| crystal | space group | case | functional | remark | result | measured |
|---|---|---|---|---|---|---|
| SrYNO | P4/mmm, tetragonal | - | SevenNet-0 (machine-learned potential) | - | lowest zone-center optical phonon frequency (negative if imaginary) -148.7 1/cm | - |
| indium(I) tetrafluoroborate (InBF4) | Pmn21, orthorhombic | - | r²SCAN | - | pressure coefficient of the band gap dE_g/dP -101 meV/GPa; theoretical change in band gap per unit volumetric strain 1.10 eV; theoretical hydrostatic deformation potential of the lowest direct gap (dE/d ln V) 2.06 eV; bulk modulus B 10.9 GPa | - |
| ordered YTe0.75Se0.25 | R-3m, rhombohedral | - | r²SCAN+rVV10 | - | Fermi-level density of states g(EF) in the presence of SOC 0.42 per eV per atom | - |
| Ba2Rh3PdSb4 | P-4m2 | - | r²SCAN | - | Fermi-level density of states g(EF) in the presence of SOC 0.57 per eV per atom | - |
| Zr3RhIrAuZn3 | P-6 | - | r²SCAN | - | shortest Au–Zn distance 2.61 angstrom; shortest Rh–Zn distance 2.67 angstrom; shortest Ir–Zn distance 2.68 angstrom; shortest Zr–Ir distance 2.78 angstrom | - |
| YIr2Ge2 | P4/nmm, tetragonal | - | r²SCAN | metallic, and in good metals electrons carry most of the heat | K/μ 3.33; longitudinal speed of sound 4.61 km s⁻¹; shear sound velocity 2.13 km s⁻¹; Debye sound velocity vD 2.40 km s⁻¹; θD 275 K; amorphous limit of the lattice thermal conductivity 0.73 W/(m K) | - |
| strontium tetraborate (SrB4O7) | Pmn21, orthorhombic | - | r²SCAN | - | volumetric mass density 4.01 g/cm^3; ΔE vs. competing phases -24 meV atom⁻¹; cohesion energy 6.69 eV/atom | density 4 g/cm³ |
| La5AuTe4 | I4/m, tetragonal | - | r²SCAN+rVV10 | - | volumetric mass density 7.04 g/cm^3; ΔE vs. competing phases 8 meV atom⁻¹; cohesion energy 5.14 eV/atom; N(EF) 0.41 per eV per atom | - |
| Ga3PAsSb | Pmn21, orthorhombic | point defect Sn_Ga (next to 1 As, 2 P and 1 Sb), substitution level 1/12 | r²SCAN | doubtful | substitution energy 1.44 eV | - |
| (110) CrB-type scandium monosilicide surface | Cmcm, orthorhombic | top layer Sc, then Si | r²SCAN | - | isotropic part of the surface stress tensor (positive for tension) 0.3 N/m | - |
| BiWO4 | P21, monoclinic | - | r²SCAN+U | - | modulus of elasticity in shear 65 GPa; Young's modulus E 167 GPa | - |
| Pb4AsSbBr2 | P2/m, monoclinic | - | GGA-PBEsol | - | lowest zone-center optical phonon frequency (negative if imaginary) 24.85 1/cm | - |
| GaSnIrS2 | Cm | - | r²SCAN | - | index of refraction for c-polarized light 3.274; refractive index for light polarized at θ = 70° from z and φ = 0° from x 3.353; index of refraction for b-polarized light 3.529 | - |
| ordered Ba0.5Sr1.5Pb | Pmc21, orthorhombic | - | r²SCAN | - | shortest Sr–Pb distance 3.34 angstrom; shortest Ba–Pb distance 3.60 angstrom | - |
| La2Mg4CuAg | Amm2, orthorhombic | - | r²SCAN | - | reflectance at a wavelength of 450 nm 68 %; reflectance at a wavelength of 550 nm 69 %; reflectance at a wavelength of 633 nm 68 %; reflectance at a wavelength of 650 nm 68 % | - |
| Cs2GeCl5I | I4mm | - | r²SCAN+D3(BJ) | - | total (electronic + ionic) dielectric constant 6.1 | - |